First-principles data

| crystal | symmetry | functional | optical absorption per unit volume of a small spherical particle in water between 400 and 700 nm [μm²/μm³] | optical absorption per unit volume of a small spherical particle in water between 700 and 1350 nm [μm²/μm³] |
|---|---|---|---|---|
| Sc4MgIr2Zn intermetallic | #166 | DFT-r2SCAN | 15 | 8.9 |